KSnSb (P63mc) | AMSET without the carriers' screening of phonons (r2SCAN's bands fitted to HSE06's, with spin-orbit coupling) | share of polar phonons in the pure crystal's scattering of holes at 600 K: 93 % | ratio of the best axis's peak power factor with holes at 600 K by AMSET to the worst axis's at that doping: 5.4 | peak power factor with holes at 600 K by AMSET along the best axis: 26.0 μW/(cm K²) | conductivity with 10¹⁹ holes per cm³ at 600 K by AMSET: 89 S/cm | mobility with 10¹⁹ holes per cm³ at 600 K by AMSET: 56 cm²/(V s)